First-principles data

ilmenite-type MgO3Sn [R-3], Sb-on-Sn substitution (Sb_{Sn}), in the growth limit that most favours this defect by r²SCAN with HSE06 band edges (remark: further charges may be stable) → energy of formation for net charge +1 with the electron chemical potential at the VBM -3.20 eV, energy of formation for net charge -1 with the electron chemical potential at the VBM 5.63 eV
Sb2Se3 [C2/m], (201) surface, ending in Se over Se and Sb, from the bulk band edges by HSE06 → surface EA 4.56 eV; vs experiment: Sb2Se3 (Pnma): surface electron affinity 4.15 eV